Simulation summary

Zr6N [No. 162], (0001) facet, terminated by 3 Zr, with N beneath; r2SCAN; surface energy 1.86 J/m²